DFT results

[PBEsol] Ge3SSe2 in P-3m1: volume of the unit cell = 124.0 Å³, number of formula units Z = 1, volume per atom = 20.66 Å³
[r2SCAN] HfNi2Zr in Amm2: volume of the unit cell = 130.1 Å³, number of formula units Z = 2
[PBE+D3(BJ)] S2Ti in P-3m1: volume of the unit cell (Z = 1) = 53.79 Å³
[r2SCAN] GeInSr in C2/m: volume of the unit cell = 326.0 Å³, number of atoms in the cell = 12